Calculated properties

At the MACE-MPA-0 (machine-learned potential) level, NbTaLi2O6 (space group R3, #146) shows a conventional cell volume (hexagonal axes) of 350.6 Å³ and a number of formula units Z of 3. At the r²SCAN+rVV10 level, Al4CoZnO8 (space group F-43m, #216) shows a conventional cell volume of 525.5 Å³, a number of formula units Z of 4 and a volume per atom of 9.385 Å³. According to optB86b-vdW, hexagonal TiZnO3 has a conventional cell volume (hexagonal axes, 30 atoms) of 312.0 Å³. According to DFT-PBEsol, Pt (space group Fm-3m, #225) has a conventional cell volume (4 atoms) of 60.25 Å³. According to DFT-PBEsol, ZnScCsF6 (space group P312, #149) has a conventional cell volume of 165.9 Å³, a number of atoms in the cell of 9 and a volume per atom of 18.43 Å³. At the DFT-r2SCAN level, AuCaSr (space group Pnma, #62) shows a conventional cell volume (12 atoms) of 378.6 Å³. According to DFT-r2SCAN, Zn5PtNi4 (space group P4/mmm, #123) has a conventional cell volume of 121.1 Å³ and a number of atoms in the cell of 10. According to DFT-PBE, ZnCd3Te3Se (space group R3m, #160) has a conventional cell volume (hexagonal axes) of 789.4 Å³ and a number of atoms in the cell of 24. At the MACE-MPA-0 (machine-learned potential) level, PtCu3 (space group Pm-3m) shows a conventional cell volume (4 atoms) of 51.92 Å³. At the MACE-MPA-0 (machine-learned potential) level, PdRb2Se2 (space group Immm, #71) shows a conventional cell volume of 306.1 Å³ and a number of atoms in the cell of 10. According to PBE0, RbTiO(PO4) (space group Pna21) has a conventional cell volume (Z = 8) of 892.8 Å³. At the r²SCAN+rVV10 level, Ru2BiCa2O7 (space group Cmc2_1, #36) shows a conventional cell volume of 594.2 Å³ and a number of formula units Z of 4. At the DFT-r2SCAN level, AgSnGaF6 (space group P312) shows a conventional cell volume (9 atoms) of 135.9 Å³ and a volume per atom of 15.10 Å³. At the DFT-r2SCAN level, Fe5Sn (space group F-43m) shows a conventional cell volume of 319.7 Å³ and a number of formula units Z of 4. At the r²SCAN+D3(BJ) level, VMoS2Se2 (space group P3m1, #156) shows a conventional cell volume of 113.7 Å³ and a number of atoms in the cell of 6. At the DFT-r2SCAN level, rhombohedral Ni3Se2 (space group R32) shows a conventional cell volume (hexagonal axes) of 223.2 Å³ and a number of atoms in the cell of 15.